According to HSE, monoclinic AgH3NBr in P21/m, no. 11 has a unit cell volume of 188.9 Å³ and a number of atoms in the cell of 12. According to r²SCAN, trigonal Eu2H3I in P-3m1, no. 164 has a unit cell volume (Z = 1) of 110.9 Å³. According to MACE-MPA-0 (machine-learned potential), monoclinic CrNbCN in C2/m, no. 12 has a unit cell volume of 155.0 Å³ and a number of atoms in the cell of 16. According to optB88-vdW, tetragonal TaPd in P4/nmm, no. 129 has a unit cell volume of 66.61 Å³, a number of atoms in the cell of 4 and a volume per atom of 16.65 Å³. At the GFN1-xTB (tight binding) level, tetradymite-type Bi2Se2Te shows a unit cell volume (hexagonal axes, 15 atoms) of 409.5 Å³. According to PBEsol+D3, F in Fmmm has a unit cell volume of 122.3 Å³ and a number of atoms in the cell of 8. At the r²SCAN+rVV10 level, hexagonal Pt2Bi3 in P63/mmc, no. 194 shows a unit cell volume of 246.1 Å³ and a number of formula units Z of 2. At the r²SCAN+U level, monoclinic Na3Fe2(PO4)3 in C2/c, no. 15 shows a unit cell volume (80 atoms) of 952.8 Å³. At the mBEEF level, orthorhombic ScFeO3 in Amm2, no. 38 (remark: not the ground state) shows a unit cell volume of 131.0 Å³, a number of formula units Z of 2 and a volume per atom of 13.10 Å³. According to OFR2, hexagonal NbWRuC in P-6m2, no. 187 has a unit cell volume of 105.8 Å³, a number of formula units Z of 2 and a volume per atom of 13.23 Å³. According to GGA-PBEsol, monoclinic K2TlInI4 in P2/m, no. 10 has a unit cell volume of 335.3 Å³ and a number of atoms in the cell of 8. According to BEEF-vdW, trigonal In2GaAlAs4 in P3m1, no. 156 has a unit cell volume of 216.0 Å³, a number of atoms in the cell of 8 and a volume per atom of 27.00 Å³.